Simulation summary

[DFT (r2SCAN)] orthorhombic Mn2CrTe3 in Ibam: calculated density = 5.20 g cm⁻³, E_compound − E_competing phases = 92 meV per atom, cohesive energy = 3.24 eV per atom
[DFT (PBEsol)] monoclinic Sn2Pb3S2Te3 in Cm: frequency of the lowest Γ-point optical mode (negative values denote imaginary frequencies) = 29.72 cm-1
[DFT (r2SCAN)] SrGa4Sn2 in C2/c: absorption cross section per particle volume (C_abs/V) for a small sphere immersed in water, 400 to 700 nm = 9.5 μm²/μm³, absorption cross section per particle volume (C_abs/V) for a small sphere immersed in water, 700 to 1350 nm = 2.7 μm²/μm³
[DFT (PBEsol)] zinc-blende InP in F-43m, +1.8% shear strain between [001] and [110]: ΔE vs. the undeformed cell = 1.112 meV per atom, shear stress σs = 0.782 GPa
[r²SCAN+rVV10] monoclinic Rb2Mn2USe6 in C2/m: electronic DOS at the Fermi energy = 0.21 per eV per atom
[HISS] Ti2SiGeO8 in I-4m2: c33 = 430.0 GPa, c44 = 82.11 GPa, ν (Hill average) = 0.347, polycrystalline longitudinal sound velocity = 9.200 km/s, aggregate shear-wave velocity VS = 4.448 km/s, θD from elastic constants = 694.7 K
[r²SCAN+rVV10] triclinic C10H8N14Zn in P-1: C11 = 31.8 GPa, C12 = 10.9 GPa, C13 = 10.0 GPa, C22 = 26.9 GPa, C23 = 13.0 GPa, C33 = 25.7 GPa
[r²SCAN+rVV10 with HSE06 band edges] monoclinic SrSiO3 (100) grown on antifluorite K2S (110), lattice match 2: ΔEv (film relative to the substrate) = -2.46 eV, ΔEc (film relative to the substrate) = 0.638 eV
[DFT (r2SCAN)] stannite Cu2CdGeSe4 in I-42m, +1.6% uniaxial strain along [100], other dimensions held: frequency of the lowest Γ-point optical mode (negative values denote imaginary frequencies) = 48.05 cm-1
[derived from HSE06, and from the study of doping limits (r²SCAN+rVV10, against HSE06's band edges)] tetragonal Cu2GaAlS4 in I-4: doping-limit window width = 1.84 eV
[DFT (r2SCAN)] trigonal MgRuF6 in P-31c: ⟨V_Bader⟩(Mg) = 4.6 Å3, ⟨V_Bader⟩(Ru) = 10.3 Å3, ⟨V_Bader⟩(F) = 13.7 Å3
[r²SCAN+rVV10] monoclinic Na2Pb3Br8 in C2/m: C11 = 24.3 GPa, C12 = 13.6 GPa, C13 = 16.3 GPa, C22 = 27.9 GPa, C23 = 16.8 GPa, C33 = 29.3 GPa